olivine ScLiGeO$_4$ (element: Li) was studied in r²SCAN+U, harmonic, where its ratio of the lowest phonon gap's upper edge to its lower (1 if there is no gap) by r2SCAN+U equals 1.09, its zero-point energy by r2SCAN+U equals 71.4 meV per atom, its vibrational entropy at 298 K by r2SCAN+U equals 124.6 J/(mol K), its mean frequency of Li's vibrations by r2SCAN+U equals 294 cm⁻¹, its mean force constant of Li by r2SCAN+U equals 41 N/m and its root-mean-square displacement of Li along one axis at 0 K by r2SCAN+U equals 0.103 Å.
hexagonal Hf$_2$CBi (P6$_3$/mmc) was studied in r²SCAN, harmonic, where its ratio of the lowest phonon gap's upper edge to its lower (1 if there is no gap) by r2SCAN equals 2.57, its zero-point energy by r2SCAN equals 40.7 meV per atom and its vibrational entropy at 298 K by r2SCAN equals 130.0 J/(mol K).
tetragonal RhTa (P4/mmm) was studied in PBEsol+DMFT, where its electronic heat capacity coefficient γ equals 3.600 mJ/(mol K²).
Within PBEsol+DMFT, trigonal NbZrS$_3$Te (P3m1) is found to have an electronic heat capacity coefficient γ of 9.852 mJ/(mol K²).
Within r²SCAN+rVV10, Hg2TeSe (I-42d) is found to have an energy above hull of 17 meV/atom, a cohesive energy of 1.86 eV/atom, a states at Fermi level of 0.006 per eV per atom, an unenhanced Sommerfeld coefficient of 0.056 mJ/(mol K²), a density of 7.94 g/cm³ and a formation energy with spin-orbit coupling of -0.206 eV/atom.
Cs2UTe3O12 (R-3m) was studied in r²SCAN, where its energy above hull equals 9 meV/atom, its cohesive energy equals 4.44 eV/atom, its states at Fermi level equals 0.09 per eV per atom, its unenhanced Sommerfeld coefficient equals 3.8 mJ/(mol K²), its density equals 6.02 g/cm³ and its formation energy with spin-orbit coupling equals -1.785 eV/atom.
Within r²SCAN, harmonic, monoclinic AcAsS (P2$_1$/m) is found to have a ratio of the lowest phonon gap's upper edge to its lower (1 if there is no gap) by r2SCAN of 1.12, a zero-point energy by r2SCAN of 28.1 meV per atom and a vibrational entropy at 298 K by r2SCAN of 109.5 J/(mol K).
monoclinic V$_3$ZrO$_9$ (Cc) was studied in r²SCAN+U, where its isochoric heat capacity (50 K) equals 49 J/(mol K), its isochoric heat capacity (100 K) equals 112 J/(mol K), its isochoric heat capacity (200 K) equals 195 J/(mol K), its isochoric heat capacity (298 K) equals 239 J/(mol K), its isochoric heat capacity (600 K) equals 294 J/(mol K) and its isochoric heat capacity (1000 K) equals 312 J/(mol K).
tetragonal RhNiSi$_4$ (P4/mmm) was studied in PBEsol, where its mean linear thermal expansion coefficient at 300 K equals 8.265 10⁻⁶/K, its mean Grüneisen parameter at 300 K equals 1.647, its heat capacity at constant pressure at 300 K equals 131.94 J/(mol K) and its entropy at 298.15 K equals 136.20 J/(mol K).
Within r²SCAN, Hf3N (R-3c) is found to have an energy above hull of 23 meV/atom, a cohesive energy of 7.00 eV/atom, a states at Fermi level of 0.66 per eV per atom, an unenhanced Sommerfeld coefficient of 6.20 mJ/(mol K²), a density of 13.16 g/cm³ and a formation energy with spin-orbit coupling of -1.030 eV/atom.
tetragonal Ni$_2$InSi$_2$ (I4/mmm) was studied in PBEsol+DMFT, where its electronic heat capacity coefficient γ equals 5.840 mJ/(mol K²).
orthorhombic PtPdMo (Imm2) was studied in r²SCAN, where its energy above hull equals 0.0 meV/atom, its cohesive energy equals 5.39 eV/atom, its states at Fermi level equals 0.65 per eV per atom, its unenhanced Sommerfeld coefficient equals 4.62 mJ/(mol K²), its density equals 14.72 g/cm³ and its formation energy with spin-orbit coupling equals -0.251 eV/atom.
Within r²SCAN, tetragonal Mn$_3$Nb$_2$Ti (P4/mmm) is found to have a cohesive energy of 4.57 eV/atom, a states at Fermi level of 0.52 per eV per atom, an unenhanced Sommerfeld coefficient of 7.32 mJ/(mol K²) and a density of 7.96 g/cm³.
amorphous Hf$_{26.8}$Ba$_{14.4}$O$_{40.6}$N$_{18.2}$ was studied in r²SCAN+rVV10 (remark: a learned potential made the glass), where its vibrational entropy at 300 K equals 2.99 k_B per atom and its zero-point energy equals 58.8 meV/atom.
cubic CaFrH$_3$ (Pm$\bar{3}$m) was studied in r²SCAN, where its isochoric heat capacity (50 K) equals 28.0 J/(mol K), its isochoric heat capacity (100 K) equals 42.0 J/(mol K), its isochoric heat capacity (200 K) equals 63.0 J/(mol K), its isochoric heat capacity (298 K) equals 80.5 J/(mol K), its isochoric heat capacity (600 K) equals 107.5 J/(mol K) and its isochoric heat capacity (1000 K) equals 117.5 J/(mol K).
hexagonal CoGd$_6$Te$_2$ (P$\bar{6}$2m) ([0001] axis strained by -3%, remaining dimensions unchanged) was studied in PBEsol+DMFT, where its electronic heat capacity coefficient γ equals 20.007 mJ/(mol K²).
Within r²SCAN, harmonic, at constant volume, cubic La$_3$SbI$_3$ (I4$_1$32) is found to have a harmonic heat capacity at 298 K by r2SCAN of 171.5 J/(mol K).
Within PBEsol, YScSb2 (R-3m) is found to have a lowest optical phonon at the zone centre (negative if imaginary) of 122.9 cm⁻¹, a mean linear thermal expansion coefficient at 300 K of 10.46 10⁻⁶/K, a mean Grüneisen parameter at 300 K of 1.433, a heat capacity at constant pressure at 300 K of 97.48 J/(mol K) and an entropy at 298.15 K of 149.96 J/(mol K).
Within PBEsol, tetragonal ordered TiPtSi$_{0.5}$Ge$_{0.5}$ (P$\bar{4}$m2) is found to have a mean linear thermal expansion coefficient at 300 K of 6.651 10⁻⁶/K, a mean Grüneisen parameter at 300 K of 1.567, a heat capacity at constant pressure at 300 K of 68.55 J/(mol K) and an entropy at 298.15 K of 84.57 J/(mol K).
tetragonal SrCaSb (I4/mmm) was studied in r²SCAN, where its lowest optical phonon at the zone centre (negative if imaginary) equals 68.37 cm⁻¹, its heat capacity at constant pressure at 300 K equals 75.45 J/(mol K) and its entropy at 298.15 K equals 133.02 J/(mol K).
Within r²SCAN, monoclinic Mo$_3$WVTa (P2$_1$/m) is found to have an energy above hull of 62 meV/atom, a cohesive energy of 6.34 eV/atom, a states at Fermi level of 0.49 per eV per atom, an unenhanced Sommerfeld coefficient of 6.96 mJ/(mol K²), a density of 12.46 g/cm³ and a formation energy with spin-orbit coupling of -0.085 eV/atom.
VPdPt2 (P4/mmm) was studied in r²SCAN, where its energy above hull equals 15 meV/atom, its cohesive energy equals 5.49 eV/atom, its states at Fermi level equals 0.98 per eV per atom, its unenhanced Sommerfeld coefficient equals 9.24 mJ/(mol K²), its density equals 15.46 g/cm³ and its formation energy with spin-orbit coupling equals -0.444 eV/atom.
MnPt2Al8 (Immm) was studied in r²SCAN, where its energy above hull equals 77 meV/atom, its cohesive energy equals 4.48 eV/atom, its states at Fermi level equals 0.29 per eV per atom, its unenhanced Sommerfeld coefficient equals 7.6 mJ/(mol K²), its density equals 6.57 g/cm³ and its formation energy with spin-orbit coupling equals -0.533 eV/atom.
orthorhombic FeTaSi (Cmcm) was studied in r²SCAN, where its energy above hull equals 39 meV/atom, its cohesive energy equals 6.25 eV/atom, its states at Fermi level equals 0.46 per eV per atom, its unenhanced Sommerfeld coefficient equals 3.27 mJ/(mol K²), its density equals 10.88 g/cm³ and its formation energy with spin-orbit coupling equals -0.490 eV/atom.
trigonal Ga$_7$Mg$_{12}$Sr$_2$ (P$\bar{3}$) was studied in r²SCAN, where its energy above hull equals 23 meV/atom, its cohesive energy equals 2.33 eV/atom, its states at Fermi level equals 0.49 per eV per atom, its unenhanced Sommerfeld coefficient equals 24.1 mJ/(mol K²) and its density equals 3.35 g/cm³.
Within PBEsol+DMFT, Ruddlesden–Popper Ru$_2$Sr$_3$O$_7$ (I4/mmm) (+1% (110) biaxial strain) is found to have an electronic heat capacity coefficient γ of 56.24 mJ/(mol K²). As measured, unstrained Ru2Sr3O7 (Ccce) has a Sommerfeld coefficient of 220 mJ/(mol K²) (specific heat).
tetragonal TcReTa$_6$ (I4/mmm) was studied in r²SCAN, where its energy above hull equals 17 meV/atom, its cohesive energy equals 8.00 eV/atom, its states at Fermi level equals 0.56 per eV per atom, its unenhanced Sommerfeld coefficient equals 10.56 mJ/(mol K²), its density equals 16.71 g/cm³ and its formation energy with spin-orbit coupling equals -0.310 eV/atom.
monoclinic CuLaSe$_2$ (P2$_1$/c) was studied in r²SCAN, where its isochoric heat capacity (50 K) equals 42.8 J/(mol K), its isochoric heat capacity (100 K) equals 76.4 J/(mol K), its isochoric heat capacity (200 K) equals 92.8 J/(mol K), its isochoric heat capacity (298 K) equals 96.4 J/(mol K), its isochoric heat capacity (600 K) equals 98.8 J/(mol K) and its isochoric heat capacity (1000 K) equals 99.6 J/(mol K).
orthorhombic NbHfSb (Pmmn) was studied in r²SCAN, where its energy above hull equals 20 meV/atom, its cohesive energy equals 5.58 eV/atom, its states at Fermi level equals 0.37 per eV per atom, its unenhanced Sommerfeld coefficient equals 2.61 mJ/(mol K²), its density equals 10.59 g/cm³ and its formation energy with spin-orbit coupling equals -0.469 eV/atom.
tetragonal Zn$_2$Ni$_2$Sr (I4/mmm) was studied in r²SCAN, where its energy above hull equals 105 meV/atom, its cohesive energy equals 2.93 eV/atom, its states at Fermi level equals 0.47 per eV per atom, its unenhanced Sommerfeld coefficient equals 5.55 mJ/(mol K²) and its density equals 6.42 g/cm³.
Within r²SCAN+rVV10, TmAgTe2 (P-3m1) is found to have a vibrational entropy (50 K) of 39.6 J/(mol K), a vibrational entropy (100 K) of 90.8 J/(mol K), a vibrational entropy (200 K) of 154.8 J/(mol K), a vibrational entropy (298 K) of 193.2 J/(mol K), a vibrational entropy (600 K) of 262.4 J/(mol K) and a vibrational entropy (1000 K) of 313.2 J/(mol K).
tetragonal GaV$_2$ (I4/mmm) was studied in PET-OMAD-S (machine-learned potential), where its lowest optical phonon at the zone centre (negative if imaginary) equals 206.0 cm⁻¹, its mean linear thermal expansion coefficient at 300 K equals 8.982 10⁻⁶/K, its mean Grüneisen parameter at 300 K equals 1.502, its heat capacity at constant pressure at 300 K equals 69.69 J/(mol K) and its entropy at 298.15 K equals 83.82 J/(mol K).